Calculated properties

crystal & symmetry & case & method & remark & average electron effective mass [m_e] \\
\hline
CaF$_{2}$ & P-62m & - & DFT (r2SCAN) & - & 0.81 \\
LiScMo2O8 & P-3m1 & - & DFT (r2SCAN) & - & 1.80 \\
Cs$_{2}$KZrF$_{6}$ & R-3 & - & DFT (r2SCAN) & - & 1.70 \\
SrSn$_{3}$Ti$_{4}$O$_{12}$ & Amm2 & at 4 GPa & DFT (r2SCAN) & doubtful & 1.07 \\
In$_{2}$SiGeO$_{6}$ & P31m & - & HLE16 & - & 0.33 \\
AgAlSnTe$_{4}$ & I-4 & - & r2SCAN+rVV10 & - & 0.40 \\
Ga$_{2}$STe$_{2}$ & Imm2 & +1.5% biaxial strain in the (100) plane, other dimensions held & DFT (r2SCAN) & doubtful & 0.20 \\
C8H7BrO3 & C2/c & - & r2SCAN+rVV10 & - & 11.00 \\
CHF$_{3}$ & P6$_{3}$ & at 3 GPa & rVV10 & - & 3.58 \\
Tl2PbHgO2 & P21/m & - & r2SCAN+rVV10 & - & 0.23 \\
C$_{10}$H$_{10}$N$_{4}$O$_{6}$Zn & P2$_{1}$/c & - & r2SCAN+rVV10 & - & 2.80 \\
TlPbSeI & R3m & - & r2SCAN+rVV10 & - & 0.43 \\
Mg$_{2}$Al$_{3}$CrS$_{8}$ & R-3m & - & DFT (r2SCAN) & - & 1.40 \\
HgZn$_{5}$Te$_{6}$ & P3m1 & - & DFT (r2SCAN) & - & 0.09 \\
C$_{7}$H$_{3}$N$_{3}$O$_{4}$ & Pbcn & - & r2SCAN+rVV10 & - & 3.70 \\
Cu6Fe2SnS8 & P-4m2 & - & DFT (r2SCAN) & - & 3.70 \\